Calculations on Sc2NiPd (P4/mmm) with rMS-RPBEl (remark: doubtful) yield a DOS near E$_F$ (about ±0.2 eV) of 0.599 states/eV per atom.
Calculations on orthorhombic Ca-La-Pt compound CaLa$_3$Pt$_2$ (Pmc2$_1$) with r²SCAN yield a ΔE$_f$ of -0.87 eV per atom.
With r²SCAN, we obtain for tetragonal Sr-Ca-Mg compound Sr$_3$Ca$_4$Mg (P4/mmm) a worst-axis ρ$_{0λ}$ of 21.0 ×10⁻¹⁶ Ω m².
Calculations on orthorhombic BaIr$_5$Si$_3$ (barium iridium silicide) (Cmcm) with r²SCAN yield a worst-axis ρ$_{0λ}$ of 41.3 ×10⁻¹⁶ Ω m².